First-principles data

* strontium aluminum silicon tantalum oxide glass (Sr0.37Al0.21Si0.21Ta0.21O1.63): HSE06 (remark: a learned potential made the glass) calculated gap with tail states 5.096 eV
* Y2O3 glass: HSE06 (remark: a learned potential made the glass) calculated gap with tail states 5.20 eV
* Si24.3Ta7.4Ti3.5O46N18.8 glass: r²SCAN (remark: a learned potential made the glass) calculated gap with tail states 2.431 eV
* SiO2 glass: HSE06 (remark: a learned potential made the glass) calculated gap with tail states 7.49 eV